DFT-r2SCAN predicts that tetragonal Ni5LaSr9O20 in #79 has a centroid of the occupied O p-projected density of states of -1.85 eV.